First-principles data

| Crystal | Symmetry | Case | Theory | Result |
|---|---|---|---|---|
| LaHfZrN3 | P21/m | - | DFT (r2SCAN) | states at the Fermi level per eV per atom of its element (La 5d) 0.32; states at the Fermi level per eV per atom of its element (La 4f) 0.13; states at the Fermi level per eV per atom of its element (Hf 5d) 0.63; states at the Fermi level per eV per atom of its element (Zr 4d) 0.45; states at the Fermi level per eV per atom of its element (N 2p) 0.10 |
| Ca₃YRhO₆ (calcium yttrium rhodium oxide) | R3̄c | - | DFT (r2SCAN) | energy above hull 37 meV/atom; cohesive energy 5.82 eV/atom; density 4.85 g/cm³ |
| BaBiBO4 | P21/m | - | DFT (r2SCAN) | electron density of states mass 1.5 m_e; effective density of conduction states at 300 K 4.5e+19 per cm³; distance to the next conduction band 0.29 eV; hole mass 3.2 m_e; hole density of states mass 5.5 m_e; effective density of valence states at 300 K 3.2e+20 per cm³ |
| VTiGeC | P3̄m1 | - | DFT (r2SCAN) | mean interband ε2 from 800 to 2500 nm 35 |
| MoSeS | P6₃/mmc | disordered solid solution | hybrid DFT (HSE06) | gaps to the conduction edge at other points (K) 1.52 eV |
| spinel Sc₂ZnSe₄ | - | - | hybrid DFT (HSE06) | electronic permittivity 7.19; refractive index 2.68; birefringence 0.000; reflectance below the gap 0.209; electronic polarisability 26.8 Å³ per formula unit |
| HfSrSiO₅ | C2/c | - | r²SCAN shifted to the HSE06 gap | refractive index at long wavelengths 1.78; electronic permittivity 3.18; refractive index at 589 nm 1.80; birefringence at long wavelengths 0.061; birefringence at 589 nm 0.065; Abbe number 55 |
| Mg₂CuAl intermetallic | P4mm | - | DFT (r2SCAN) | field gradient Vzz (Cu) 0.78 ×10²¹ V/m²; field gradient's asymmetry (Cu) 0.00; quadrupole coupling size (Cu) 4.15 MHz; highest NQR line (Cu) 2.07 MHz; field gradient Vzz (Al) -0.16 ×10²¹ V/m²; field gradient's asymmetry (Al) 0.00 |
| pyrochlore scandium disilicate | - | H interstitial defect | DD-RSH-CAM | transition level above valence band (+1/-1) 4.98 eV; transition level below conduction band (+1/-1) 2.27 eV |
| trinickel aluminide | P6₃/mmc | - | DFT (r2SCAN) | mean Bader basin volume (Ni) 13.0 Å³; mean Bader basin volume (Al) 5.1 Å³ |
| La(H₂PO₂)₃·H₂O | P1̄ | (11̄0) surface, terminated by H over H₂O, PO, 2 H, O, PO, H, LaP and 2 O, from the bulk band edges | r²SCAN+rVV10 | surface ionization energy 7.1 eV |
| Nb₃Se₂S₄ | C2/m | - | r²SCAN+rVV10 | net magnetic moment 0.0 μB per atom |
| Sr2CuGa3Al4 | P-4m2 | - | DFT (r2SCAN) | interband ε2 (0.5 eV) 43; interband ε2 (0.75 eV) 33; interband ε2 (1 eV) 20; interband ε2 (1.25 eV) 23; interband ε2 (1.5 eV) 19; interband ε2 (2 eV) 28 |
| Ti₄PdAu intermetallic | P4/mmm | - | DFT (r2SCAN) | bulk modulus 148 GPa |
| Tl2HgBr4 | C2/m | - | hybrid DFT (HSE06) | calculated least direct gap 2.77 eV; calculated band gap with spin-orbit coupling 2.68 eV; calculated least direct gap with spin-orbit coupling 2.68 eV |
| Pm-3m SrTiO3(100) on Pnma CaTiO3(010) | - | - | r²SCAN+rVV10 | work of separation 2.91 J/m²; shortest distance across 1.93 Å; interface dipole 2.37 eV |